Computed values

RbCaGeBr5 (C2/c, no. 15)
functional: r2SCAN+rVV10
electron m* at 16° relative to the c axis: 0.74 m_e
effective mass of electrons along the crystallographic b axis: 2.7 m_e
electron mass in a direction 16° away from the perpendicular to the b–c plane: 2.8 m_e

Pa(SO4)2I (P-3m1, no. 164)
functional: DFT (r2SCAN)
me* in the ab plane: 26 m_e
electron effective mass along the c axis: 1.9 m_e

Na3Ag3P2 (R-3m, no. 166)
functional: DFT (r2SCAN)
me* in the ab plane: 0.16 m_e
electron effective mass along the c axis: 1.3 m_e

Rb2Ca2BiAs (P4mm, no. 99)
functional: r2SCAN+rVV10
me* in the ab plane: 0.21 m_e
electron effective mass along the c axis: 0.27 m_e

C7H15B10N (P-1, no. 2)
functional: r2SCAN+rVV10
electron m* at 15° relative to the c axis: 2.8 m_e
effective mass of electrons at an angle of 23° to [1−10]: 5.2 m_e
effective mass of electrons at an angle of 13° to [110]: 15 m_e

V6O7F5 (P1)
functional: r2SCAN+U
effective mass of electrons at an angle of 7° to [1−11]: 3.8 m_e
effective mass of electrons at an angle of 28° to [1−1−1]: 5.0 m_e
effective mass of electrons at an angle of 19° to [110]: 7.7 m_e

MgPaF6 (I4/m)
functional: DFT (r2SCAN)
me* in the ab plane: 27 m_e
electron effective mass along the c axis: 23 m_e

Sc2S3 (P-3m1, no. 164)
functional: r2SCAN+rVV10
me* in the ab plane: 0.68 m_e
electron effective mass along the c axis: 0.72 m_e